Computed values

When monoclinic Mg2SiGeO6 in C2/m, No. 12 is calculated with DFT (r2SCAN), the ΔE_mix vs. Cmcm MgSiO3 and Cmcm MgGeO3 is 9.679 meV per atom.